NaBr(100) (Fm-3m)/InP(100) (F-43m) was studied in r2SCAN+rVV10 with HSE06 band edges, where its band offset VBM(film) − VBM(substrate) equals -2.77 eV and its band offset CBM(film) − CBM(substrate) equals 1.18 eV.
Pd3Au2Zn (Cmmm) was studied in r²SCAN, where its (ρλ)_max (worst transport axis) equals 14.1 ×10⁻¹⁶ Ω m².
CaTi2Ga4 (#139) was studied in r²SCAN (remark: metallic, and in good metals electrons carry most of the heat), where its electron thermal conductivity ke at 300 K (WF law) equals 15 W/m·K, its bulk/shear modulus ratio equals 1.69, its longitudinal sound velocity vL equals 5.37 km s⁻¹, its transverse speed of sound equals 3.09 km s⁻¹, its average acoustic velocity equals 3.43 km s⁻¹, its Debye temp. equals 390 K and its κph,min equals 0.94 W/m·K.
C3H5BrN2O (#14) was studied in r2SCAN+SOC, where its spin splitting of the valence band equals 0.00 meV, its spin-splitting coefficient αVB equals 0.00 eV Å, its spin-orbit-induced spin splitting in the conduction band equals 0.00 meV and its coefficient α of the linear-in-k spin splitting in the conduction band equals 0.00 eV Å.